Simulation summary

Within DD-r2SCANH with spin-orbit coupling, CuMgCdInSe4 in I-4 is found to have a theoretical VBM–CBM gap of 1.6 eV.

BiVCl6 in R-3 (-1% uniaxial strain along [0001]) was studied in HSE06, where its max. atomic spin moment m$_{s}$ equals 1.878 μ_B.

Cs2HfW3O12 in C2 was studied in r2SCAN, where its average Bader volume of Cs equals 37.1 Å³, its average Bader volume of Hf equals 9.9 Å³, its average Bader volume of W equals 8.9 Å³ and its average Bader volume of O equals 14.7 Å³.

NiLi$_{2}$N in #164 was studied in r2SCAN, where its net magnetization equals 0.0 μ_B/atom.

Within r2SCAN, Zn$_{17}$Pr$_{2}$ in #194 is found to have a density of states at the Fermi level of 0.23 per eV per atom.

Within HSE06, LaZnSnH in P4/nmm is found to have a theoretical band gap with SOC of 0.00 eV.

Within r2SCAN, SnZnCuAgTe$_{4}$ in #82 is found to have a theoretical minimum direct band gap of 0.16 eV.

Within r2SCAN+rVV10, the TiO$_{2}$(101) (I4$_{1}$/amd)/rhombohedral RbErO$_{2}$(10$\bar{1}$4) interface is found to have a work of separation of 0.872 J/m², a minimum interfacial distance of 1.76 Å and an interface dipole of 2.28 eV.

Na$_{2}$(NH$_{3}$)$_{3}$BC$_{3}$N$_{3}$ in #36 was studied in r2SCAN and r2SCAN+rVV10 (remark: has imaginary modes), where its ε$_{inf}$ equals 2.54, its refractive index n equals 1.59, its n$_{max}$ − n$_{min}$ equals 0.084, its below-gap reflectance equals 0.052, its electronic polarizability volume equals 18.8 Å³ per formula unit and its ω$_{LO}$,max equals 3554 cm⁻¹.

Within r2SCAN, SrBi2O6 in P63/mcm is found to have a Froehlich coupling parameter of the electron polaron of 1.77, an electron polaron binding energy of 92 meV, an effective mass of the electron polaron of 0.62 m_e, a Fröhlich coupling constant α for holes of 3.74, a binding energy of the hole polaron of 205 meV and a hole effective mass including the polaron correction of 5.6 m_e.

Within PBEsol, NaKRbSb in #186 is found to have a median of the optical transition energies of 2.724 eV.

NiRuMo$_{2}$ in #65 was studied in r2SCAN+rVV10, where its theoretical VBM–CBM gap equals 0.0 eV.

V$_{2}$TiNa$_{2}$Se$_{6}$ in #2 was studied in r2SCAN, where its theoretical VBM–CBM gap equals 0.1 eV.

CdSr$_{2}$RbF$_{8}$ in #47 was studied in r2SCAN, where its net magnetization equals 0.0 μ_B/atom.

SnIn$_{2}$BeAs$_{2}$P$_{2}$ in #42 was studied in HSE06 with spin-orbit coupling, where its conduction-band density of states mass m$_{d}$* on the n-type side equals 0.30 m_e and its theoretical smallest vertical gap relative to the band gap E$_{g}$ equals 0.00 eV.

IrCrSrO$_{6}$ in #149 was studied in r2SCAN, where its mean Cr spin magnetic moment including the spin polarization it induces equals 1.59 μ_B and its mean Ir spin magnetic moment including the spin polarization it induces equals 2.3 μ_B.

Within r2SCAN, a disordered solid solution of GaAs$_{0.893}$P$_{0.107}$ in #186 is found to have a mixing enthalpy of 2.3 meV atom⁻¹, an enthalpic interaction parameter of 0.049 eV per shared site, a volumetric mass density of 5.17 g/cc and a deviation from Vegard's law, (V − V$_{Vegard}$)/V$_{Vegard}$ of 0.0 %.

ordered Rb$_{1.5}$K$_{0.5}$TlI$_{3}$ in #12 was studied in r2SCAN+rVV10, where its VB1–VB2 splitting equals 0.00 eV.

Within HSE06, RhSrTeO$_{6}$ in #163 is found to have a magnitude of the largest Rh magnetic moment within atomic spheres of 0.55 μ_B and a magnitude of the largest O magnetic moment within atomic spheres of 0.12 μ_B.

Within HSE06, InCoRbCl$_{6}$ in #5 is found to have a magnitude of the largest Co magnetic moment within atomic spheres of 2.69 μ_B.

Within r2SCAN, RuAgO$_{4}$ in #88 is found to have an average on-site force constant of Ag of 47 N/m, an average on-site force constant of Ru of 793 N/m and an average on-site force constant of O of 213 N/m.

ordered Ba$_{0.5}$Ca$_{0.5}$I$_{2}$ in #13 was studied in r2SCAN+rVV10, where its incompressibility equals 21 GPa.

Li$_{\mathrm{i}}$ in amorphous aluminum-oxygen (40 at.% Al and 60 at.% O) was studied in HSE06 (remark: this method failed its lab check; a learned potential made the glass; the carrier often lies away from the defect), where its standard deviation of the (+1/0) trap level above E$_{V}$ among sites equals 0.33 eV.

Within r2SCAN, the 151Eu Mössbauer spectrum of Na10EuSn12 in I-43m is found to have a Eu Mössbauer isomer shift with respect to EuF$_{3}$ of -10.1 mm/s and an eQV_zz(Eu) of 0.00 mm/s.